First-principles data

r2SCAN predicts that Ca6Zn5Ga (Cmmm) has a Ca 3d partial density of states at the Fermi level per eV per Ca atom of 0.58, a Zn 3d partial density of states at the Fermi level per eV per Zn atom of 0.006, a Ga 4s partial density of states at the Fermi level per eV per Ga atom of 0.034 and a Ga 4p partial density of states at the Fermi level per eV per Ga atom of 0.80.
r2SCAN predicts that La2MgPd4Ga3 (P-4m2) has a La 5d partial density of states at the Fermi level per eV per La atom of 0.95, a La 4f partial density of states at the Fermi level per eV per La atom of 0.11, a Pd 4d partial density of states at the Fermi level per eV per Pd atom of 0.25, a Ga 4s partial density of states at the Fermi level per eV per Ga atom of 0.060 and a Ga 4p partial density of states at the Fermi level per eV per Ga atom of 0.75.